Simulation summary

## LaMnRhSi$_2$ [I$\bar{4}$m2, No. 119]
r2SCAN meta-GGA results
net moment per formula unit: 0.00 μB

## bismuth ferrite [Pm$\bar{3}$m, No. 221]
PW91 results
remark: another spin order may be lower
net moment per formula unit: 2.65 μB

## NaS$_4$Sc$_3$ [P6$_3$mc, No. 186]
r²SCAN+rVV10 results
net moment per formula unit: 0.00 μB

## Sc12Co5Ga [Immm]
r2SCAN meta-GGA results
net moment per formula unit: 0.00 μB

## Br$_6$CdRb$_4$ [R$\bar{3}$c, No. 167]
r²SCAN+rVV10 results
net moment per formula unit: 0.00 μB

## Ti4N [C2/m]
r2SCAN meta-GGA results
net moment per formula unit: 0.00 μB

## Ga3O4 [C2/m]
r2SCAN meta-GGA results
net moment per formula unit: 0.00 μB

## FeNi [R$\bar{3}$m, No. 166]
DFT-LDA results
net moment per formula unit: 2.83 μB

## AsPS$_3$ [R3m, No. 160]
r²SCAN+rVV10 results
net moment per formula unit: 0.00 μB

## AlCo$_7$ [Fm$\bar{3}$m, No. 225]
DFT-LDA results
net moment per formula unit: 9.22 μB

## FePtCdPb [P4mm]
WC results
remark: another spin order may be lower
net moment per formula unit: 2.66 μB

## BrCs$_2$F$_5$KMo [I4mm, No. 107]
GAM results
remark: another spin order may be lower
net moment per formula unit: 3.0 μB